DFT results

r2SCAN predicts that Cr4GaLiSe8 [F-43m] has a calculated energy gap of 0.34 eV.
PBEsol gives Ga2Ag2TeS3 [C2] a calculated energy gap of 0.66 eV.
HSE06 predicts that YAsOSe2 [P4/nmm] has a calculated energy gap of 0.27 eV.
r2SCAN predicts that In2Cu2Mg4SrBa [P4mm] (periodic 1/1 multilayer) has a calculated energy gap of 0.00 eV.
B1WC predicts that C2H10BN [P21/c] (at 3 gigapascals) has a calculated energy gap of 7.76 eV.
HSE06 gives ZrBaGe2O7 [C2] a calculated energy gap of 5.63 eV.
WC predicts that PbSn3Te4 [Pm-3m] (at 1.5 gigapascals) has a calculated energy gap of 0.00 eV.
r2SCAN gives Ni2Sr3Ge4 [C2/m] a calculated energy gap of 0.00 eV.
HSE06 predicts that strontium carbide [C2/m] has a calculated energy gap of 3.72 eV.
HSE06 gives C10H8ClCuN2S [P-1] a calculated energy gap of 2.38 eV.
r²SCAN+rVV10 gives YCaRbCl6 [P-31c] a calculated energy gap of 5.92 eV.
Experiment gives TlInS2 (C2/c) a band gap of 2.2 eV (indirect). HSE06 gives β-thallium indium disulfide a calculated energy gap of 2.15 eV.
HSE06 gives Ti5Mo [Cmmm] (on the lattice of V5Mo) a calculated energy gap of 0.00 eV.
HSE06 gives CrMn3Na3S8 [R-3m] a calculated energy gap of 0.00 eV.
r²SCAN+rVV10 gives CaNaI3 [P-6c2] a calculated energy gap of 3.80 eV.
HSE06 predicts that C7H14Ag2N4S2 [P-1] has a calculated energy gap of 4.24 eV.